Calculated properties

Formula  Symmetry  Case  Functional  Remark  Result
NbAu2 (10-10)/CaGe2O5 (010)  -  -  r2SCAN+rVV10  this method failed a lab check: work of separation  work of separation 2.77 J/m^2
amorphous Ti65Zr27Si8 oxide  -  -  r2SCAN+rVV10  a learned potential made the glass  harmonic vibrational heat capacity per unit mass at 500 K 0.727 J g⁻¹ K⁻¹; harmonic vibrational heat capacity per unit mass at 600 K 0.756 J g⁻¹ K⁻¹
B6Ta2Ti3  Cmmm, No. 65  -  r²SCAN  -  volume 10.2 Å^3/atom
Cl10PTa  P-1, No. 2  -  r2SCAN+rVV10  -  electron effective mass for density of states calculations 1.9 m_0; effective conduction band density of states (300 K) 6.7e+19 cm^-3; E_CB2 − E_CB1 0.03 eV; hole effective mass 5.4 m_0; density of states effective mass of holes 5.8 m_0; valence band effective density of states Nv at room temperature 3.5e+20 cm^-3
BiLa4Te7  P-4m2, No. 115  -  r2SCAN+rVV10  -  elastic constant C11 96.1 GPa; elastic constant C12 56.0 GPa; elastic constant C13 30.4 GPa; elastic constant C33 102 GPa; elastic constant C44 27.7 GPa; elastic constant C66 40.1 GPa
Ir3Si2  P-3m1, No. 164  -  r²SCAN  -  unscreened Drude plasma energy 6.54 eV; lowest of the three principal unscreened plasma energies 5.93 eV; lowest-energy plasmon 22.94 eV; solar absorptivity of the opaque material 43 %; daylight transmission at 10 nm thickness 29 %; width of the energy range where the principal components of Re ε differ in sign 0.00 eV
Cu2MgS3SeSi  Cm, No. 8  Si vacancy  r2SCAN with HSE06 band edges  further charges may be stable  unpaired electron count at charge +2 0.00; unpaired electron count at charge +1 1; unpaired electron count at charge 0 0.00; unpaired electron count at charge -1 3; unpaired electron count at charge -2 2; unpaired electron count at charge -3 1
Cd0.75Mg0.25Se  P63mc  random alloy  r2SCAN+rVV10  -  formation energy -0.91 eV atom⁻¹
BaSb  P-6m2  -  r2SCAN+rVV10  -  shear modulus 16.2 GPa; modulus of elasticity 41.1 GPa; Poisson's ratio σ 0.27; mass density 5.03 g/cc; inverse volume compressibility 29.4 GPa; universal anisotropic index 0.37
ordered AlP0.5As0.5  P4/mmm, No. 123  -  r²SCAN  -  DOS within ~0.2 eV of EF 0.309 states/eV per atom; average Fermi velocity 5.667 10⁵ m/s
Ca3Pt2Si4  C2/m, No. 12  -  r²SCAN  -  L* value 72; CIELAB a* (+ red, − green) 5; b* 2; metric chroma C*ab 6
InSe (indium(II) selenide)  I4/mmm, No. 139  -  r2SCAN+SOC  The undoped crystal's own electrons and holes change the coefficient by 10 μV/K or more up to 10²⁰ per cm³ at 300 K, up to 10²⁰ at 600 K and up to 10²⁰ at 900 K, and the second set's often at heavier doping and lower temperature too. Those values, of which some even have their sign reversed, hang on the overlap, and on giving electrons and holes the same relaxation time. r2SCAN can close a real gap. HSE06 gives these bands a gap of 0.13 eV  Seebeck coefficient Sa of the undoped material at room temperature 87 μV K⁻¹; Seebeck coefficient Sa of the undoped material at 600 K 96 μV K⁻¹; Seebeck coefficient Sa of the undoped material at 900 K 88 μV K⁻¹; intrinsic Seebeck coefficient along the c axis at room temperature -107 μV K⁻¹; intrinsic Seebeck coefficient along the c axis at 600 K -132 μV K⁻¹; intrinsic Seebeck coefficient along the c axis at 900 K -136 μV K⁻¹